First-principles data

With r2SCAN+rVV10, we obtain for orthorhombic SiSeS (space group No. 46) a number of 3p electrons per silicon atom in filled states of 2.2, a number of 4p electrons per selenium atom in filled states of 4.4, a VBM-referenced center of mass of the occupied Se 4p partial DOS of -2.23 eV, a number of 3p electrons per sulfur atom in filled states of 4.5 and a VBM-referenced center of mass of the occupied S 3p partial DOS of -2.84 eV.

Calculations on tetragonal Sr2Pt4Zn3Ga (space group No. 115) with r2SCAN meta-GGA yield a number of 5d electrons per platinum atom in filled states of 9.3, a Pt 5d-band center vs. E_F (occupied states) of -3.23 eV, a number of 3d electrons per zinc atom in filled states of 10, a Zn 3d-band center vs. E_F (occupied states) of -7.29 eV, a number of 4s electrons per gallium atom in filled states of 1.5 and a Ga 4s-band center vs. E_F (occupied states) of -6.53 eV.

With r2SCAN meta-GGA, we obtain for tetragonal MgTiIrIn (space group No. 99) a number of 3d electrons per titanium atom in filled states of 2.9, a Ti 3d-band center vs. E_F (occupied states) of -2.39 eV, a number of 5d electrons per iridium atom in filled states of 8.2, an Ir 5d-band center vs. E_F (occupied states) of -3.42 eV, a number of 5s electrons per indium atom in filled states of 1.2 and an In 5s-band center vs. E_F (occupied states) of -6.13 eV.

With r2SCAN meta-GGA, we obtain for Sr2LaZn3 (space group Cmmm) a number of 5d electrons per lanthanum atom in filled states of 3.1, a La 5d-band center vs. E_F (occupied states) of -1.56 eV, a number of 4f electrons per lanthanum atom in filled states of 0.2, a La 4f-band center vs. E_F (occupied states) of -0.79 eV, a number of 3d electrons per zinc atom in filled states of 10 and a Zn 3d-band center vs. E_F (occupied states) of -7.21 eV.

With r2SCAN+U, we obtain for orthorhombic CuMgGeO4 (space group No. 74) a number of 3d electrons per copper atom in filled states of 9.2, a VBM-referenced center of mass of the occupied Cu 3d partial DOS of -3.38 eV, a number of 4s electrons per germanium atom in filled states of 0.6, a VBM-referenced center of mass of the occupied Ge 4s partial DOS of -8.20 eV, a number of 4p electrons per germanium atom in filled states of 0.9 and a VBM-referenced center of mass of the occupied Ge 4p partial DOS of -5.33 eV.

Calculations on rhombohedral Rb3Ac3HfO8 (space group No. 166) with r2SCAN meta-GGA yield a number of 5d electrons per hafnium atom in filled states of 1.7, a VBM-referenced center of mass of the occupied Hf 5d partial DOS of -2.17 eV, a number of 2p electrons per oxygen atom in filled states of 4.9 and a VBM-referenced center of mass of the occupied O 2p partial DOS of -1.35 eV.

With r2SCAN+U+rVV10, we obtain for triclinic Mn2Sb3O5I3 (space group No. 2) a number of 3d electrons per manganese atom in filled states of 5.2, a VBM-referenced center of mass of the occupied Mn 3d partial DOS of -3.06 eV, a number of 5s electrons per antimony atom in filled states of 1.6, a VBM-referenced center of mass of the occupied Sb 5s partial DOS of -7.19 eV, a number of 5p electrons per antimony atom in filled states of 1.6 and a VBM-referenced center of mass of the occupied Sb 5p partial DOS of -4.22 eV.

Calculations on tetragonal Cu15Nb2V3Se20 (space group No. 111) with r2SCAN meta-GGA yield a number of 4p electrons per selenium atom in filled states of 4.6 and a VBM-referenced center of mass of the occupied Se 4p partial DOS of -3.43 eV.

Calculations on tetragonal Ca2RhPd (space group No. 123) with r2SCAN meta-GGA yield a number of 4d electrons per rhodium atom in filled states of 9.0, a Rh 4d-band center vs. E_F (occupied states) of -1.54 eV, a number of 4d electrons per palladium atom in filled states of 9.7 and a Pd 4d-band center vs. E_F (occupied states) of -2.68 eV.

With r2SCAN meta-GGA, we obtain for Li8InO6 (space group R-3) a number of 5s electrons per indium atom in filled states of 0.6, an In 5s-band center vs. E_F (occupied states) of -4.64 eV, a number of 5p electrons per indium atom in filled states of 0.8, an In 5p-band center vs. E_F (occupied states) of -2.62 eV, a number of 2p electrons per oxygen atom in filled states of 5.3 and an O 2p-band center vs. E_F (occupied states) of -1.30 eV.

Calculations on BaCu2Ga (space group P63/mmc) with r2SCAN meta-GGA yield a number of 4p electrons per gallium atom in filled states of 3.2 and a Ga 4p-band center vs. E_F (occupied states) of -2.38 eV.

Calculations on orthorhombic MnAu8In2 (space group No. 71) with r2SCAN meta-GGA yield a number of 3d electrons per manganese atom in filled states of 5.4, a Mn 3d-band center vs. E_F (occupied states) of -3.62 eV, a number of 5d electrons per gold atom in filled states of 9.7, an Au 5d-band center vs. E_F (occupied states) of -4.73 eV, a number of 5s electrons per indium atom in filled states of 1.4 and an In 5s-band center vs. E_F (occupied states) of -5.80 eV.

Calculations on Ba2YInSe5 (space group Cmc21) with r2SCAN+rVV10 yield a number of 5p electrons per barium atom in filled states of 6.0, a VBM-referenced center of mass of the occupied Ba 5p partial DOS of -12.16 eV, a number of 4d electrons per yttrium atom in filled states of 1.8, a number of 5s electrons per indium atom in filled states of 1.0, a VBM-referenced center of mass of the occupied In 5s partial DOS of -5.90 eV and a number of 5p electrons per indium atom in filled states of 1.6.

With r2SCAN+rVV10, we obtain for orthorhombic BaPdSb2 (space group No. 63) a number of 5p electrons per antimony atom in filled states of 3.8 and a Sb 5p-band center vs. E_F (occupied states) of -2.94 eV.

Calculations on orthorhombic NaLa(CO3)2 (space group No. 26) with r2SCAN meta-GGA yield a number of 5d electrons per lanthanum atom in filled states of 1.1, a VBM-referenced center of mass of the occupied La 5d partial DOS of -3.70 eV, a number of 4f electrons per lanthanum atom in filled states of 0.2, a VBM-referenced center of mass of the occupied La 4f partial DOS of -2.25 eV, a number of 2p electrons per carbon atom in filled states of 1.4 and a VBM-referenced center of mass of the occupied C 2p partial DOS of -5.91 eV.

With r2SCAN meta-GGA, we obtain for tetragonal Zr4AlSi (space group No. 124) a number of 4d electrons per zirconium atom in filled states of 3.1, a Zr 4d-band center vs. E_F (occupied states) of -1.18 eV, a number of 3p electrons per aluminum atom in filled states of 2.4, an Al 3p-band center vs. E_F (occupied states) of -1.93 eV, a number of 3p electrons per silicon atom in filled states of 3.0 and a Si 3p-band center vs. E_F (occupied states) of -2.73 eV.

Calculations on triclinic K2LiIF6 (space group No. 2) with r2SCAN meta-GGA yield a number of 3p electrons per potassium atom in filled states of 6.0, a VBM-referenced center of mass of the occupied K 3p partial DOS of -10.43 eV, a number of 5p electrons per iodine atom in filled states of 3.0, a VBM-referenced center of mass of the occupied I 5p partial DOS of -3.19 eV, a number of 2p electrons per fluorine atom in filled states of 5.6 and a VBM-referenced center of mass of the occupied F 2p partial DOS of -2.50 eV.

Calculations on Ba6Ge2NF (space group P21/c) with r2SCAN+rVV10 yield a number of 5p electrons per barium atom in filled states of 6.0, a VBM-referenced center of mass of the occupied Ba 5p partial DOS of -13.76 eV, a number of 4s electrons per germanium atom in filled states of 1.7, a VBM-referenced center of mass of the occupied Ge 4s partial DOS of -6.91 eV, a number of 4p electrons per germanium atom in filled states of 4.2 and a VBM-referenced center of mass of the occupied Ge 4p partial DOS of -0.73 eV.

Calculations on hexagonal Nb4SnC2As (space group No. 187) with r2SCAN meta-GGA yield a number of 2p electrons per carbon atom in filled states of 3.2, a C 2p-band center vs. E_F (occupied states) of -4.67 eV, a number of 4s electrons per arsenic atom in filled states of 1.5, an As 4s-band center vs. E_F (occupied states) of -11.93 eV, a number of 4p electrons per arsenic atom in filled states of 3.6 and an As 4p-band center vs. E_F (occupied states) of -4.02 eV.

With r2SCAN meta-GGA, we obtain for orthorhombic BaCa2IrO5 (space group No. 71) a number of 5p electrons per barium atom in filled states of 5.9, a Ba 5p-band center vs. E_F (occupied states) of -12.52 eV, a number of 5d electrons per iridium atom in filled states of 6.7, an Ir 5d-band center vs. E_F (occupied states) of -3.84 eV, a number of 2p electrons per oxygen atom in filled states of 5.2 and an O 2p-band center vs. E_F (occupied states) of -3.64 eV.

Calculations on orthorhombic Y6Rh2Sn (space group No. 71) with r2SCAN meta-GGA yield a number of 5p electrons per tin atom in filled states of 3.2 and a Sn 5p-band center vs. E_F (occupied states) of -2.42 eV.

Calculations on monoclinic BaTlInAs2 (space group No. 12) with r2SCAN+rVV10 yield a number of 5p electrons per barium atom in filled states of 5.9, a VBM-referenced center of mass of the occupied Ba 5p partial DOS of -13.85 eV, a number of 6s electrons per thallium atom in filled states of 1.7, a VBM-referenced center of mass of the occupied Tl 6s partial DOS of -5.61 eV, a number of 6p electrons per thallium atom in filled states of 1.5 and a number of 5s electrons per indium atom in filled states of 1.0.

Calculations on orthorhombic CaYNi2 (space group No. 38) with r2SCAN meta-GGA yield a number of 4d electrons per yttrium atom in filled states of 2.2, an Y 4d-band center vs. E_F (occupied states) of -1.95 eV, a number of 3d electrons per nickel atom in filled states of 9.0 and a Ni 3d-band center vs. E_F (occupied states) of -1.74 eV.

With r2SCAN meta-GGA, we obtain for La4YPd15 (space group P4/mmm) a number of 5d electrons per lanthanum atom in filled states of 2.2, a La 5d-band center vs. E_F (occupied states) of -2.97 eV, a number of 4f electrons per lanthanum atom in filled states of 0.3, a La 4f-band center vs. E_F (occupied states) of -2.45 eV, a number of 4d electrons per yttrium atom in filled states of 1.9 and an Y 4d-band center vs. E_F (occupied states) of -2.80 eV.

With r2SCAN meta-GGA, we obtain for CaAu3Al2 (space group Pnma) a number of 5d electrons per gold atom in filled states of 9.7, an Au 5d-band center vs. E_F (occupied states) of -5.26 eV, a number of 3p electrons per aluminum atom in filled states of 2.7 and an Al 3p-band center vs. E_F (occupied states) of -3.78 eV.

With r2SCAN+rVV10, we obtain for triclinic C8H8INO4S (space group No. 2) a number of 2p electrons per nitrogen atom in filled states of 3.9, a VBM-referenced center of mass of the occupied N 2p partial DOS of -4.72 eV, a number of 3p electrons per sulfur atom in filled states of 1.6, a VBM-referenced center of mass of the occupied S 3p partial DOS of -7.17 eV, a number of 5p electrons per iodine atom in filled states of 4.9 and a VBM-referenced center of mass of the occupied I 5p partial DOS of -1.22 eV.

With r2SCAN+rVV10, we obtain for triclinic C11H15ClN4O (space group No. 2) a number of 2p electrons per carbon atom in filled states of 2.7, a VBM-referenced center of mass of the occupied C 2p partial DOS of -4.96 eV, a number of 1s electrons per hydrogen atom in filled states of 0.7, a VBM-referenced center of mass of the occupied H 1s partial DOS of -5.20 eV, a number of 2p electrons per oxygen atom in filled states of 4.6 and a VBM-referenced center of mass of the occupied O 2p partial DOS of -3.26 eV.

Calculations on monoclinic PdTeS (space group No. 12) with r2SCAN meta-GGA yield a number of 4d electrons per palladium atom in filled states of 9.0, a Pd 4d-band center vs. E_F (occupied states) of -3.75 eV, a number of 5s electrons per tellurium atom in filled states of 1.9, a Te 5s-band center vs. E_F (occupied states) of -11.77 eV, a number of 5p electrons per tellurium atom in filled states of 4.1 and a Te 5p-band center vs. E_F (occupied states) of -3.43 eV.

With r2SCAN meta-GGA, we obtain for orthorhombic RaAg2SiS4 (space group No. 23) a number of 4d electrons per silver atom in filled states of 9.8, a VBM-referenced center of mass of the occupied Ag 4d partial DOS of -3.97 eV, a number of 3p electrons per silicon atom in filled states of 2.2, a number of 3p electrons per sulfur atom in filled states of 4.9 and a VBM-referenced center of mass of the occupied S 3p partial DOS of -3.47 eV.

With r2SCAN meta-GGA, we obtain for orthorhombic CrRh6Al5 (space group No. 71) a number of 3d electrons per chromium atom in filled states of 4.9, a Cr 3d-band center vs. E_F (occupied states) of -2.17 eV, a number of 4d electrons per rhodium atom in filled states of 8.5, a Rh 4d-band center vs. E_F (occupied states) of -3.33 eV, a number of 3p electrons per aluminum atom in filled states of 2.1 and an Al 3p-band center vs. E_F (occupied states) of -4.51 eV.

Calculations on cubic MoFe4Cu (space group No. 216) with r2SCAN meta-GGA yield a number of 4d electrons per molybdenum atom in filled states of 5.4, a Mo 4d-band center vs. E_F (occupied states) of -2.92 eV, a number of 3d electrons per iron atom in filled states of 6.8, a Fe 3d-band center vs. E_F (occupied states) of -2.64 eV, a number of 3d electrons per copper atom in filled states of 9.7 and a Cu 3d-band center vs. E_F (occupied states) of -3.10 eV.

With r2SCAN meta-GGA, we obtain for Y3Rh9Sn3As2 (space group P-62m) a number of 4d electrons per yttrium atom in filled states of 2.0, an Y 4d-band center vs. E_F (occupied states) of -3.08 eV, a number of 4d electrons per rhodium atom in filled states of 8.4, a Rh 4d-band center vs. E_F (occupied states) of -2.79 eV, a number of 5s electrons per tin atom in filled states of 1.3 and a Sn 5s-band center vs. E_F (occupied states) of -8.55 eV.